{"compound": "KInS", "space_group": "P2₁/m", "method": "HISS+SOC", "calculated smallest valence-to-conduction band gap at the same k-point [eV]": 1.984}
{"compound": "Cd3Zn5S4Se4", "space_group": "P3m1", "system": "at 4 GPa", "method": "DFT (LDA)", "calculated smallest valence-to-conduction band gap at the same k-point [eV]": 0.811}
{"compound": "HfSeH2", "space_group": "R-3m", "method": "optB88-vdW", "calculated smallest valence-to-conduction band gap at the same k-point [eV]": 0.977}
{"compound": "SiSe₂", "space_group": "C222₁", "method": "HLE17", "calculated smallest valence-to-conduction band gap at the same k-point [eV]": 2.270}